monoclinic HfO2 (space group P21/c), Ti on Hf's site next to a vacancy of Hf by PBE0 (remark: some electrons of Ti_Hf–v_Hf(-5) may be the host's own; Ti_Hf–v_Hf(-5) may not be converged; Ti_Hf–v_Hf can rearrange into a lower defect; v_Hf(-4) may not be converged) => pairing energy for (Ti(Hf)–V(Hf))⁵⁻ from Ti(Hf)⁻ + V(Hf)⁴⁻ (positive if bound) -0.58 eV
ordered Hf0.5Zr0.5O2 (space group Pc, No. 7), hydrogen in an interstitial position adjacent to the oxygen vacancy, atomically ordered alloy by HSE06 hybrid DFT (remark: the atom fills the vacancy) => pairing energy for (V(O)–H(i))⁺ from V(O)⁰ + H(i)⁺ (positive if bound) 2.55 eV
silicon, bismuth–vacancy pair by r2SCAN meta-GGA (remark: the host may rearrange around v_Si(-2)) => pairing energy for (Bi(Si)–V(Si))⁻ from Bi(Si)⁺ + V(Si)²⁻ (positive if bound) 2.21 eV
gallium(III) nitride, nitrogen self-interstitial adjacent to manganese substituting for gallium by HSE06 hybrid DFT => pairing energy for (Mn(Ga)–N(i))²⁺ from Mn(Ga)⁺ + N(i)⁺ (positive if bound) 0.56 eV, pairing energy for (Mn(Ga)–N(i))⁺ from Mn(Ga)⁰ + N(i)⁺ (positive if bound) 1.04 eV, pairing energy for (Mn(Ga)–N(i))⁰ from Mn(Ga)⁻ + N(i)⁺ (positive if bound) 1.66 eV, pairing energy for (Mn(Ga)–N(i))⁻ from Mn(Ga)⁻ + N(i)⁰ (positive if bound) 1.27 eV